{"compound": "zinc-blende ZnPo", "method": "Boltzmann transport at a constant relaxation time (r²SCAN's bands fitted to HSE06's, with spin-orbit coupling)", "maximum p-type power factor at room temperature (τ = 10 fs) [μW/(cm K²)]": 3.6, "doping-optimized p-type power factor along the most favorable axis at room temperature for a 10 fs scattering time [μW/(cm K²)]": 3.6, "undoped Seebeck coefficient at room temperature [μV/K]": -69, "p-type conductivity mass at room temperature and a doping level of 10²⁰ cm⁻³ [m0]": 0.45, "p-type Seebeck coefficient S (CRTA, p = 10²⁰ cm⁻³, T = 300 K) [μV/K]": 73, "p-type power factor anisotropy at room temperature (best-axis peak over worst-axis value at the same doping)": 1.0}